We ran PBEsol on MoNiGe2 (P4mm, no. 99) (in the MoNiCu2 lattice) and found that its mean Fermi velocity is 4.134 10⁵ m/s, its Drude plasma energy (mean over directions) is 5.757 eV, its Drude plasma energy (in the basal plane) is 6.585 eV, its Drude plasma energy (along c) is 3.566 eV, its resistivity times mean free path, ρλ (mean over directions) is 8.739 10⁻¹⁶ Ω m² and its resistivity times mean free path, ρλ (in the basal plane) is 6.933 10⁻¹⁶ Ω m².
When SrLaBi (I4/mmm) is calculated with r²SCAN (remark: the magnetic order is undecided), the largest atomic moment is 0.39 μB, the magnetisation is 0.07 T, the size of the spin polarisation at Fermi level is 28 % and the lead of parallel spins over the best other order is 0.0 meV per magnetic atom.
We ran r2SCAN with HSE06 band edges on a V_S center in ordered Cd0.8Zn0.2S (R3m, no. 160) (at (0, 0, 0.45) on Wyckoff site 3a, growth optimized to form this defect) (remark: further charges may be stable) and found that its formation energy with Fermi level in mid gap is 0.74 eV.
We ran HSE06 on MgAl2Se4 (I-42m) and found that its calculated band gap is 3.09 eV.
We ran r²SCAN on BaNdReN4 (P21/m, no. 11) and found that its electron density of states mass is 2.4 m_e, its effective density of conduction states at 300 K is 9.3e+19 per cm³, its distance to the next conduction band is 0.23 eV, its hole mass is 3.3 m_e, its hole density of states mass is 5.0 m_e and its effective density of valence states at 300 K is 2.8e+20 per cm³.
When MgSc2SnO6 (P-3m1, no. 164) is calculated with BLYP (remark: doubtful: it includes the strain energy of another functional's geometry), the formation energy is -2.71 eV per atom.
We ran r2SCAN with HSE06 band edges on a Ni_Cu center in wurtzite-stannite Cu2CdSiS4 (growth conditions giving the lowest defect formation energy) and found that its formation energy with Fermi level in mid gap is 0.56 eV.
We ran r2SCAN with spin–orbit coupling on Nb5Mo4Co (P4/mmm, no. 123) and found that its spin magnetisation is 0.10 T.
We ran r²SCAN on the (111) surface of MnFeGa2 (P4/mmm, no. 123) and found that its adsorption energy of whole N2 in r2SCAN is -0.23 eV.
We ran r²SCAN on inverse spinel Mg2TiO4 (Imma, no. 74) and found that its hole mass (along a) is 2.7 m_e, its hole mass (along c) is 4.1 m_e and its hole mass (along b) is 7.6 m_e.
When MnCo2 (Fd-3m, no. 227) is calculated with PBEsol+DMFT, the largest lasting moment of a d shell in the paramagnet is 3.592 μB and the largest instantaneous moment of a d shell is 3.744 μB.
We ran MACE-MPA-0+D3(BJ) (machine-learned potential) on LiBiTi2O6 (P4mm) and found that its formation energy is -2.63 eV per atom.